Computed values

| crystal | space group | functional | result |
|---|---|---|---|
| CmH2I | R-3m | r²SCAN+rVV10 | per-atom curium 6d orbital population (occupied states) 2.1; per-atom curium 5f orbital population (occupied states) 7.1; center of gravity of occupied Cm 5f states relative to the valence band edge Ev -2.79 eV; occupation n_1s per H atom 1.1; hydrogen 1s band centre (filled states only, valence band top at zero) -3.38 eV; occupation n_5p per I atom 5.1 |
| Ni4Ta3 | I4/mmm | r²SCAN | unit-cell edge length a 3.145 angstrom; unit-cell edge length c 19.41 angstrom; calculated density 13.46 g/cm3; mean nearest-neighbour distance 2.577 angstrom |